r²SCAN gives RhIrSe3 (space group Pna21) a cell volume (Z = 4) of 367.2 Å³.